Calculated properties

formula & symmetry & method & energy of formation [eV per atom] \\
\hline
ZnWN$_{2}$ & #194 & HSE06 hybrid DFT & -0.32 \\